TiCr2Te6 (space group C2/m) was studied in rVV10, where its density of electronic states g(E) within roughly 0.4 eV on either side of the Fermi level equals 0.473 states/eV per atom, its spin polarisation near the Fermi level equals 33.11 % and its largest atomic spin magnetic moment equals 2.768 Bohr magnetons.